Q: What does PET-MAD-S 1.6 (machine-learned potential) give for trigonal Ba$_2$MgS$_3$ (space group No. 164)?
A: The volume of the conventional unit cell (Z = 1) is 163.6 Å³.

Task: estimate the DFT-PBEsol result for monoclinic RuVO$_4$ (space group No. 14).
Answer: volume of the conventional unit cell 109.0 Å³ and number of atoms in the cell 12

Task: estimate the DFT (r2SCAN) result for Mn3Ga2Al2 (space group C2/m).
Answer: volume of the conventional unit cell (14 atoms) 197.8 Å³ and volume per atom 14.13 Å³

Q: What does DFT-PBE give for monoclinic HfAl$_4$NbC$_6$ (space group No. 12)?
A: The volume of the conventional unit cell is 255.0 Å³ and the number of formula units Z is 2.

Q: What does r²SCAN+rVV10 give for dolomite-type BaTi(BO3)2 (space group R-3)?
A: The volume of the conventional unit cell (hexagonal axes, 30 atoms) is 355.5 Å³.

Q: What does rVV10 give for triclinic C$_{12}$H$_4$I$_4$O$_2$S$_4$ (space group No. 2)?
A: The volume of the conventional unit cell is 434.7 Å³, the number of formula units Z is 1 and the volume per atom is 16.72 Å³.

Task: estimate the EAM (force field) result for orthorhombic NiCu$_2$ (space group No. 69).
Answer: volume of the conventional unit cell (Z = 4) 138.4 Å³ and volume per atom 11.53 Å³

Q: What does MACE-MPA-0 (machine-learned potential) give for rutile-type ZrO$_2$?
A: The volume of the conventional unit cell is 79.98 Å³ and the number of formula units Z is 2.

Q: What does r²SCAN+D3(BJ)-ATM give for tetragonal strontium hafnium niobium oxide (Sr2HfNbO6) (space group P4/mmm)?
A: The volume of the conventional unit cell (10 atoms) is 134.9 Å³.

Task: estimate the r²SCAN+U result for monoclinic Cs$_2$K$_3$PuO$_6$ (space group No. 12).
Answer: volume of the conventional unit cell (Z = 2) 500.9 Å³

Q: What does DFT-PBEsol give for hexagonal PtO (space group No. 186)?
A: The volume of the conventional unit cell is 47.83 Å³ and the number of formula units Z is 2.

Task: estimate the hybrid DFT (HSE06) result for orthorhombic Pt$_4$SiGe (space group No. 74).
Answer: volume of the conventional unit cell 368.2 Å³ and number of atoms in the cell 24

Q: What does CHGNet 0.3.0 (machine-learned potential) give for orthorhombic RuNi$_5$ (space group No. 59)?
A: The volume of the conventional unit cell is 135.4 Å³ and the number of formula units Z is 2.

Q: What does PET-OMAD-S (machine-learned potential) give for orthorhombic CoAsTe (space group No. 31)?
A: The volume of the conventional unit cell is 108.4 Å³ and the number of atoms in the cell is 6.

Q: What does DFT-PBEsol give for orthorhombic K$_2$PtTe$_2$ (space group No. 71)?
A: The volume of the conventional unit cell is 316.3 Å³ and the number of formula units Z is 2.

Task: estimate the AM05 result for hexagonal Pt$_2$Ge (space group No. 194).
Answer: volume of the conventional unit cell 91.06 Å³ and number of atoms in the cell 6

Q: What does DFT-PBEsol give for tetragonal YBaCuCrO$_5$ (space group No. 99)?
A: The volume of the conventional unit cell (9 atoms) is 111.5 Å³.

Q: What does DFT (r2SCAN) give for orthorhombic Sr$_3$IrGe$_3$ (space group No. 63)?
A: The volume of the conventional unit cell is 694.7 Å³ and the number of atoms in the cell is 28.

Q: What does DFT (r2SCAN) give for MgAg3In3 (space group Ia-3d)?
A: The volume of the conventional unit cell (Z = 16) is 2371 Å³.

Task: estimate the vdW-DF result for rhombohedral NaGeSb (space group No. 160).
Answer: volume of the conventional unit cell (hexagonal axes) 273.4 Å³, number of atoms in the cell 9 and volume per atom 30.37 Å³

Task: estimate the DFT (r2SCAN) result for CuAl (space group C2/m).
Answer: volume of the conventional unit cell 104.7 Å³ and number of formula units Z 4

Q: What does hybrid DFT (HSE06) give for triclinic Mg$_8$Al$_8$O$_7$N$_8$Se (space group No. 1)?
A: The volume of the conventional unit cell is 371.8 Å³, the number of formula units Z is 1 and the volume per atom is 11.62 Å³.

Q: What does DFT (r2SCAN) give for tetragonal Ac$_2$TeSe$_2$ (space group No. 122)?
A: The volume of the conventional unit cell is 2662 Å³ and the number of formula units Z is 16.

Task: estimate the DFT (r2SCAN) result for orthorhombic Sc$_5$Hg$_2$B$_8$ (space group No. 71).
Answer: volume of the conventional unit cell 363.9 Å³, number of formula units Z 2 and volume per atom 12.13 Å³

Task: estimate the PET-OMat-S (machine-learned potential) result for trigonal In$_2$AlAs$_3$ (space group No. 164).
Answer: volume of the conventional unit cell 264.4 Å³ and number of atoms in the cell 12

Q: What does r²SCAN+U give for V2Sb2O7 (space group P21/c)?
A: The volume of the conventional unit cell is 353.3 Å³ and the number of atoms in the cell is 22.

Q: What does r²SCAN+rVV10 give for cubic Zr$_3$Cd$_2$O (space group No. 213)?
A: The volume of the conventional unit cell (Z = 4) is 423.8 Å³.

Task: estimate the HSE12 result for tetragonal CaOsPtSi$_2$ (space group No. 119).
Answer: volume of the conventional unit cell 167.6 Å³ and number of atoms in the cell 10

Q: What does r²SCAN+rVV10 give for Ca2Ag4Sn3GeCl16 (space group P1)?
A: The volume of the conventional unit cell (26 atoms) is 692.1 Å³ and the volume per atom is 26.62 Å³.

Task: estimate the DFT (r2SCAN) result for monoclinic F$_6$K$_2$NaRu (space group P2$_1$/c, no. 14).
Answer: volume of the conventional unit cell (Z = 2) 291.8 Å³

Task: estimate the DFT (LDA) result for rhombohedral Zr$_2$CP (space group No. 166).
Answer: volume of the conventional unit cell (hexagonal axes, Z = 3) 179.8 Å³ and volume per atom 14.98 Å³

Task: estimate the DFT (r2SCAN) result for tetragonal Ir$_2$PdSi$_2$ (space group No. 127).
Answer: volume of the conventional unit cell 136.7 Å³ and number of formula units Z 2